Simulation summary

According to GGA-PBEsol, Ba2Al3InO8 (space group P3) has a min. optical phonon freq. at Γ (imag. as negative) of -79.10 1/cm. According to PET-OMat-S (machine-learned potential), VAs$_{4}$ (space group C2/c, no. 15) has a min. optical phonon freq. at Γ (imag. as negative) of 81.02 1/cm. At the r²SCAN level, BaLaS$_{2}$F (space group P4/nmm, no. 129) (ε$_{biax}$ = +1% in the (100) plane) shows a min. optical phonon freq. at Γ (imag. as negative) of 14.87 1/cm. According to B3LYP, FrCsPb$_{2}$F$_{6}$ (space group Fm$\bar{3}$m, no. 225) (ε$_{biax}$ = -0.8% in the (111) plane) has a min. optical phonon freq. at Γ (imag. as negative) of -56.89 1/cm. At the GGA-PBEsol level, MgZnSe$_{2}$ (space group R3m, no. 160) shows a min. optical phonon freq. at Γ (imag. as negative) of 50.29 1/cm, a mean electronic dielectric constant ε$_{∞}$ of 6.013 and a directionally averaged long-wavelength refractive index of 2.452. At the GGA-PBEsol level, LiVF$_{6}$ (space group C2/m, no. 12) (+1.2% [001] uniaxial strain) shows a min. optical phonon freq. at Γ (imag. as negative) of 10.63 1/cm, a mean electronic dielectric constant ε$_{∞}$ of 2.401 and a directionally averaged long-wavelength refractive index of 1.550. At the PET-OMAD-S+D3(BJ) (machine-learned potential) level, Bi$_{3}$SbSe$_{6}$ (space group R3m, no. 160) shows a min. optical phonon freq. at Γ (imag. as negative) of 27.27 1/cm. According to GGA-PBEsol, post-perovskite magnesium metasilicate (-2% [010] uniaxial strain) has a min. optical phonon freq. at Γ (imag. as negative) of 222.9 1/cm, an average κ$_{L}$ at room temperature of 18.45 W/m·K and an average κ$_{L}$ at room temperature (isotopically pure) of 18.82 W/m·K. Measurements on unstrained MgSiO3 (enstatite, Pbca) find a thermal conductivity of 4.47 W/(m K) (293 K). At the SevenNet-l3i5 (machine-learned potential) level, KRhF6 (space group R-3) shows a min. optical phonon freq. at Γ (imag. as negative) of 53.74 1/cm. At the GGA-PBEsol level, AgCd$_{2}$AlSe$_{4}$ (space group I$\bar{4}$, no. 82) (external pressure of 2 GPa) shows a min. optical phonon freq. at Γ (imag. as negative) of 30.21 1/cm. According to EAM (force field), MgZr$_{4}$Cu (space group P4/mmm, no. 123) has a min. optical phonon freq. at Γ (imag. as negative) of 77.97 1/cm. According to BEEF-vdW, C3S (Ca$_{3}$SiO$_{5}$) (space group P$\bar{4}$3m, no. 215) has a min. optical phonon freq. at Γ (imag. as negative) of 146.2 1/cm. According to GGA-PBEsol, Fe$_{3}$CoNi$_{2}$ (space group Pmmm, no. 47) has a min. optical phonon freq. at Γ (imag. as negative) of 92.46 1/cm. At the GGA-PBEsol level, BaHfV$_{2}$O$_{8}$ (space group P$\bar{3}$m1, no. 164) shows a min. optical phonon freq. at Γ (imag. as negative) of -25.60 1/cm. At the PET-OMat-S (machine-learned potential) level, Ga$_{2}$AlAsTe$_{3}$ (space group Cm, no. 8) shows a min. optical phonon freq. at Γ (imag. as negative) of 32.48 1/cm. At the GGA-PBEsol level, HfSH$_{2}$ (space group R3m, no. 160) shows a min. optical phonon freq. at Γ (imag. as negative) of 249.0 1/cm. At the HSE06 level, CsNaIn$_{2}$O$_{2}$ (space group Cm, no. 8) shows a min. optical phonon freq. at Γ (imag. as negative) of 51.61 1/cm. At the GGA-PBEsol level, Ta4Mo (space group R-3m) (+2.25% uniaxial strain along [11-20], other dimensions held) shows a min. optical phonon freq. at Γ (imag. as negative) of 119.3 1/cm. At the HSE06 level, Sc$_{2}$GeN (space group P6$_{3}$/mmc, no. 194) shows a min. optical phonon freq. at Γ (imag. as negative) of 90.93 1/cm. At the r²SCAN level, Mg2SSe (space group R-3m) (at 10 GPa) shows a min. optical phonon freq. at Γ (imag. as negative) of 176.4 1/cm, an average κ$_{L}$ at room temperature of 13.90 W/m·K, a lattice thermal conductivity perpendicular to the c axis at room temperature of 13.63 W/m·K, a c-axis lattice thermal conductivity at room temperature of 14.44 W/m·K and an average κ$_{L}$ at room temperature (isotopically pure) of 14.81 W/m·K. According to LDA, GaAl2P3 (space group Immm) (on the lattice of GaAl2As3) has a min. optical phonon freq. at Γ (imag. as negative) of 29.72 1/cm. According to GGA-PBEsol, Zn$_{4}$Se$_{3}$Te (space group Pmm2, no. 25) has a min. optical phonon freq. at Γ (imag. as negative) of 52.17 1/cm, an average κ$_{L}$ at room temperature of 12.22 W/m·K and an average κ$_{L}$ at room temperature (isotopically pure) of 12.68 W/m·K. According to MACE-MPA-0 (machine-learned potential), La2Rh4PtBi3 (space group P-4m2) has a min. optical phonon freq. at Γ (imag. as negative) of 30.07 1/cm. According to SevenNet-0 (machine-learned potential), orthorhombic Nb2TiWC4 (space group Pmm2) has a min. optical phonon freq. at Γ (imag. as negative) of 79.14 1/cm.